Simulation summary

Cs2AgCrCl6 in Fm-3m was studied in DFT-HSE06, where its calculated band gap equals 2.89 eV.

wadeite-type Rb₂SnSi₃O₉ was studied in r2SCAN shifted to the HSE06 gap, where its refractive index at 589 nm (across c) equals 1.62 and its refractive index at 589 nm (along c) equals 1.63.

KTlGeSeS₂ in P1̄ was studied in r2SCAN+rVV10, where its field gradient Vzz (Ge) equals 6.32 ×10²¹ V/m², its field gradient's asymmetry (Ge) equals 0.94, its quadrupole coupling size (Ge) equals 29.9 MHz, its highest NQR line (Ge) equals 4.61 MHz, its field gradient Vzz (Se) equals 35.8 ×10²¹ V/m² and its field gradient's asymmetry (Se) equals 0.23.

Within DFT-HSE06, Cr2P in Fm-3m is found to have a net moment of 2.31 μB per atom.

Ca₅Y₇Al₁₆Cr₂Si₂O₄₈ in P1 was studied in r2SCAN+U, where its electrons per atom (filled shells, Si 3p) equals 0.9, its band centre from the valence band top (filled shells, Si 3p) equals -4.67 eV, its electrons per atom (filled shells, O 2p) equals 5.1 and its band centre from the valence band top (filled shells, O 2p) equals -2.54 eV.

Within r2SCAN+rVV10, Ba₃Ca₂Bi₄ in C2/m is found to have a plasma frequency of 1.05 eV, a rms Fermi velocity of 2.67 ×10⁵ m/s, a resistivity times mean free path of 144 ×10⁻¹⁶ Ω m², a lowest plasma frequency of 0.38 eV, a highest plasma frequency of 1.55 eV and a resistivity times mean free path along best axis of 77.4 ×10⁻¹⁶ Ω m².

FeCoSi₂ in P2₁ was studied in DFT-r2SCAN, where its mean Bader charge (Fe) equals -0.32 e, its mean Bader charge (Co) equals -0.47 e and its mean Bader charge (Si) equals 0.40 e.

Within DFT-r2SCAN, ZrMnAu₄ in P4/mmm is found to have an interband ε2 (0.5 eV) of 34, an interband ε2 (0.75 eV) of 28, an interband ε2 (1 eV) of 26, an interband ε2 (1.25 eV) of 24, an interband ε2 (1.5 eV) of 19 and an interband ε2 (2 eV) of 16.